Pd8Ga2Ge (Immm) by r²SCAN => partial DOS of Pd 4d states at E_F per eV and Pd atom 0.28, partial DOS of Ga 4s states at E_F per eV and Ga atom 0.10, partial DOS of Ga 4p states at E_F per eV and Ga atom 0.30, partial DOS of Ge 4s states at E_F per eV and Ge atom 0.098, partial DOS of Ge 4p states at E_F per eV and Ge atom 0.40
hexagonal TaS₂ (P6₃/mmc, no. 194) by r2SCAN+rVV10 => partial DOS of Ta 5d states at E_F per eV and Ta atom 1.22, partial DOS of S 3p states at E_F per eV and S atom 0.17
orthorhombic HfTi₃Se (Pnma, no. 62) by r²SCAN => partial DOS of Hf 5d states at E_F per eV and Hf atom 0.66, partial DOS of Ti 3d states at E_F per eV and Ti atom 0.95, partial DOS of Se 4p states at E_F per eV and Se atom 0.043
monoclinic Sr₂In₂Ge₃ (C2/m, no. 12) by r²SCAN => partial DOS of Sr 4d states at E_F per eV and Sr atom 0.22, partial DOS of In 5s states at E_F per eV and In atom 0.014, partial DOS of In 5p states at E_F per eV and In atom 0.11, partial DOS of Ge 4s states at E_F per eV and Ge atom 0.011, partial DOS of Ge 4p states at E_F per eV and Ge atom 0.53
Mn3PdS6 (R-3) by r²SCAN => partial DOS of Mn 3d states at E_F per eV and Mn atom 0.23, partial DOS of Pd 4d states at E_F per eV and Pd atom 0.24, partial DOS of S 3p states at E_F per eV and S atom 0.20
trigonal Sc₉Ga₃O₂ (P-3m1, no. 164) by r²SCAN => partial DOS of Sc 3d states at E_F per eV and Sc atom 0.73, partial DOS of Ga 4s states at E_F per eV and Ga atom 0.002, partial DOS of Ga 4p states at E_F per eV and Ga atom 0.050, partial DOS of O 2p states at E_F per eV and O atom 0.033
tetragonal Sc₄Ir₃Pt (P4/mmm, no. 123) by r²SCAN => partial DOS of Sc 3d states at E_F per eV and Sc atom 0.21, partial DOS of Ir 5d states at E_F per eV and Ir atom 0.21, partial DOS of Pt 5d states at E_F per eV and Pt atom 0.25
tetragonal VAlAsO (P4/nmm, no. 129) by r²SCAN => partial DOS of V 3d states at E_F per eV and V atom 1.09, partial DOS of Al 3p states at E_F per eV and Al atom 0.020, partial DOS of As 4s states at E_F per eV and As atom 0.013, partial DOS of As 4p states at E_F per eV and As atom 0.27, partial DOS of O 2p states at E_F per eV and O atom 0.040
monoclinic Th₄P₃N₂ (C2/m, no. 12) by r²SCAN => partial DOS of Th 6d states at E_F per eV and Th atom 0.42, partial DOS of Th 5f states at E_F per eV and Th atom 0.15, partial DOS of P 3p states at E_F per eV and P atom 0.066, partial DOS of N 2p states at E_F per eV and N atom 0.062
tetragonal Mg₃Rh₂ (I4/mmm, no. 139) by r²SCAN => partial DOS of Rh 4d states at E_F per eV and Rh atom 0.38
rhombohedral Mg₄NiPt₂ (R-3m, no. 166) by r²SCAN => partial DOS of Ni 3d states at E_F per eV and Ni atom 0.58, partial DOS of Pt 5d states at E_F per eV and Pt atom 0.12
trigonal Ba₃Fe₂InO₉ (P-3m1, no. 164) by r2SCAN+U => partial DOS of Ba 5d states at E_F per eV and Ba atom 0.005, partial DOS of Fe 3d states at E_F per eV and Fe atom 0.14, partial DOS of In 5s states at E_F per eV and In atom 0.011, partial DOS of In 5p states at E_F per eV and In atom 0.021, partial DOS of O 2p states at E_F per eV and O atom 0.26